First-principles data

Formula	Space group	Method	NN Np–O separation [angstrom]	NN Y–O separation [angstrom]	NN K–O separation [angstrom]
K<sub>4</sub>Np<sub>3</sub>O<sub>12</sub>Y	C2/m	r2SCAN+U	1.99	2.26	3.00